Crystal; Symmetry; Method; Result
Ba2AgIn2; C2/m; r2SCAN; volume of the unit cell (20 atoms) 690.2 Å³
Hf3Ti; P-6m2; r2SCAN; "unit cell volume 84.64 Å³; number of atoms in the cell 4"